Computed values

Within r2SCAN+rVV10, Cs3NaAu2P2 [Pm] is found to have an effective hole mass parallel to b of 1.7 m_0, a hole band mass in a direction inclined at 4° to [001] of 2.3 m_0 and a hole effective mass at 4° from the a* axis of 7.2 m_0.
Within BEEF-vdW, ordered Mg0.2Cd0.8Se [No. 82] is found to have a reciprocal of the direction-averaged inverse hole effective mass of 0.261 m_0.
Within r2SCANh+SOC, Cd2Zn5S5Te2 [R3m] is found to have an atomic volume of 23.7 Å³/atom.
Zr8NS2 [No. 12] was studied in r2SCAN, where its Re(ε) at 633 nm equals 0.72 and its imaginary permittivity ε″ at 633 nm equals 23.
Within HSE06, LaPt2Au [P4/mmm] is found to have a computed band gap Eg of 0.00 eV.
Within r2SCAN, V4RuRh4 [No. 139] is found to have a second-order elastic constant C11 of 257 GPa, a second-order elastic constant C12 of 243 GPa, a second-order elastic constant C13 of 188 GPa, a second-order elastic constant C33 of 317 GPa, a second-order elastic constant C44 of 152 GPa and a second-order elastic constant C66 of 60.5 GPa.
SrAu2ZnGa2 [No. 164] was studied in r2SCAN, where its Au 5d PDOS per atom integrated over occupied states equals 9.6, its occupied Au 5d band center relative to the Fermi level equals -5.30 eV, its Zn 3d PDOS per atom integrated over occupied states equals 10, its occupied Zn 3d band center relative to the Fermi level equals -7.82 eV, its Ga 4s PDOS per atom integrated over occupied states equals 1.5 and its occupied Ga 4s band center relative to the Fermi level equals -6.50 eV.
LaPdSn [No. 189] was studied in HSE06 (remark: doubtful: it includes the strain energy of another functional's geometry), where its formation energy per atom equals -1.10 eV/atom.
Within r2SCAN, ZrNbO4 [No. 12] is found to have an electron DOS effective mass of 1.6 m_0, a conduction band effective density of states Nc at 300 K of 5.1e+19 cm^-3, an energy separation to the next conduction band of 1.02 eV, an effective mass of holes of 2.6 m_0, a valence-band density-of-states effective mass of 7.0 m_0 and an effective density of states in the valence band at 300 K of 4.7e+20 cm^-3.
Within r2SCAN+rVV10, GePSe glass (atomic ratio Ge:P:Se = 15:12:73) (remark: a learned potential made the glass) is found to have a density of 4.039 g/cm³, a tensile modulus of 13.9 GPa, a ⟨CN⟩ of 2.43, a mean nearest-neighbour bond distance of 2.347 Å and an E_form of -0.0671 eV/atom.
CaY3Pt4 [No. 6] was studied in r2SCAN, where its Fermi-level DOS projected onto Ca 3d orbitals (per eV per Ca atom) equals 0.30, its Fermi-level DOS projected onto Y 4d orbitals (per eV per Y atom) equals 0.68 and its Fermi-level DOS projected onto Pt 5d orbitals (per eV per Pt atom) equals 0.12.
Sc3Se4 [No. 65] was studied in r2SCAN, where its absorption cross section per unit volume of a small sphere in water from 400 to 700 nm equals 6.4 μm²/μm³ and its absorption cross section per unit volume of a small sphere in water from 700 to 1350 nm equals 13 μm²/μm³.
Within r2SCAN+rVV10, SrCaMgP2 [No. 36] (calculated at 300 K) is found to have an ω at 50% κph accumulation (100 nm grains) of 69 cm-1 and an ω at 90% κph accumulation (100 nm grains) of 217 cm-1.
A (001)-oriented surface of RbCuTe3 [No. 15] (3.8 Å thick film) was studied in optB88-vdW, where its surface electron affinity equals 4.03 eV.
Within r2SCAN, Gd3Al5O12 [No. 230] is found to have a second-order elastic constant C11 of 331 GPa, a second-order elastic constant C12 of 112 GPa and a second-order elastic constant C44 of 108 GPa.
Within PBEsol, CaYAu2Ge2 [No. 164] is found to have a formation energy per atom of -0.79 eV/atom.